DFT results

Crystal; Space group; System; Method; Result
Sr2ZnN2; I4/mmm; +2.25% biaxial strain in the (001) plane; HSE06@PBE; theoretical band gap Eg 1.76 eV
Si: silicon with 2 B added and 1 Si removed, structure 51343b; -; -; PBEsol; energy change from the start -0.26 eV